First-principles data

## Au1 Cl3 In2 (P3̄m1)
DFT-PBEsol results
cell volume: 157.0 Å³
number of atoms in the cell: 6